Formula  Symmetry  Functional  Result
Ag2 Al1 Ga1 S2 Te2  C2, no. 5  r2SCAN  unit cell volume 410.1 Å³; number of atoms in the cell 16
B11 TiAu  P4/nmm  r2SCAN+rVV10  unit cell volume 66.52 Å³; number of atoms in the cell 4; volume per atom 16.63 Å³
C3 Ga5 N1  P6₃mc, no. 186  r2SCAN  unit cell volume 220.0 Å³; number of atoms in the cell 18
Pd1 Pt1 Si2  Pmn2₁, no. 31  PET-OMat-S (machine-learned potential)  unit cell volume 121.7 Å³; number of formula units Z 2; volume per atom 15.21 Å³
Ag1 K5 O2 Te1  P4/mmm, no. 123  r2SCAN  unit cell volume (9 atoms) 268.9 Å³
Mo1 Ru1  Pm-3m, no. 221  r2SCAN  unit cell volume 29.98 Å³; number of atoms in the cell 2; volume per atom 14.99 Å³
Ag1 Ga1  Pm-3m, no. 221  r2SCAN  unit cell volume 34.70 Å³; number of formula units Z 1; volume per atom 17.35 Å³
Ca1 Hf2 O6 Sr1  Amm2, no. 38  PBEsol  unit cell volume 263.7 Å³; number of atoms in the cell 20; volume per atom 13.18 Å³